We ran r²SCAN+rVV10 on ISbTe [C2/m, No. 12] and found that its Sb 5s electron count per atom (filled states) is 1.9, its DOS-weighted average of E − E_VBM over occupied Sb 5s states is -8.54 eV, its Sb 5p electron count per atom (filled states) is 2.7, its Te 5s electron count per atom (filled states) is 1.9, its DOS-weighted average of E − E_VBM over occupied Te 5s states is -10.79 eV and its Te 5p electron count per atom (filled states) is 4.1.
When the orthorhombic Pd3Te2 (021)/orthorhombic SiSe2 (100) interface is calculated with r²SCAN+rVV10, the shortest nearest-neighbour distance across the interface is 2.55 Å.